First-principles data

ScBiSe2Te in R3m, nanosheet, 2 layers thick by PBE+D3(BJ) -> cleavage energy 0.5 J m-2
AuRbO in I4/mmm by HSE06 -> calculated direct gap Eg^dir 2.80 eV
Be2CuNaAs2 in P4/nmm by HSEsol -> calculated direct gap Eg^dir 0.56 eV, ρ_calc 4.69 g/cm³
MoTiN2 in P3m1 by PBE -> ρ_calc 7.172 g/cm³, average nearest-neighbor distance 2.152 Å, a 2.889 Å, lattice parameter c 22.02 Å